Simulation summary

| crystal | symmetry | theory | maximum spin moment within an atomic sphere [μ_B] | energy change from the most favourable altermagnetic order to the most favourable competing order [meV per magnetic atom] |
|---|---|---|---|---|
| ScWMn | Imma | DFT-r2SCAN | 2.59 | -136 |